Simulation summary

With DFT (r2SCAN), we obtain for tetragonal Sr$_2$Cu$_3$O$_4$I$_2$ (I4/mmm) a ΔH$_f$ of -1.5 eV/atom.

With DFT (r2SCAN), we obtain for hexagonal Zr$_2$PdGa$_3$ (P6$_3$/mmc) a ΔH$_f$ of -0.7 eV/atom.

Calculations on ZnPbTi4N2 (P-6m2) with r²SCAN+rVV10 yield a ΔH$_f$ of -1.1 eV/atom.

Calculations on TiPtSe2Te2 (P-3m1) with r²SCAN+rVV10 yield a ΔH$_f$ of -0.6 eV/atom.

Calculations on monoclinic LaAlSeS (Pm) with AM05 yield a ΔH$_f$ of -1.3 eV/atom.

With AM05, we obtain for K2MgC2O6 (R-3m) (remark: doubtful: it includes the strain energy of another functional's geometry) a ΔH$_f$ of -1.9 eV/atom.

With r²SCAN+rVV10, we obtain for rhombohedral Ba$_2$SeBr$_2$ (R$\bar{3}$m) a ΔH$_f$ of -2.4 eV/atom.

With DFT (r2SCAN), we obtain for orthorhombic Ti$_2$VMo$_3$ (Cmmm) a ΔH$_f$ of 0.0 eV/atom.

With r²SCAN+U+rVV10, we obtain for triclinic FeNb$_2$O$_7$ (P$\bar{1}$) a ΔH$_f$ of -2.4 eV/atom.

With DFT (r2SCAN), we obtain for hexagonal Y$_2$Co$_2$Te (P6$_3$/mmc) a ΔH$_f$ of -0.7 eV/atom.

With r²SCAN+rVV10, we obtain for K3RbCs4I8 (R-3m, No. 166) a ΔH$_f$ of -1.7 eV/atom.

With DFT (r2SCAN), we obtain for orthorhombic V$_6$MoRu (Amm2) a ΔH$_f$ of -0.2 eV/atom.

With DFT (r2SCAN), we obtain for Ca2AgGaF8 (Cmmm) a ΔH$_f$ of -3.2 eV/atom.

Calculations on trigonal LaAlWO$_6$ (P312) with DFT (LDA) (remark: doubtful: it includes the strain energy of another functional's geometry) yield a ΔH$_f$ of -3.2 eV/atom.

Calculations on Fe4OF6 (C2/c) with r²SCAN+U yield a ΔH$_f$ of -2.3 eV/atom.

With DFT (r2SCAN), we obtain for tetragonal Mg$_4$ZnGa (P4/mmm) a ΔH$_f$ of -0.1 eV/atom.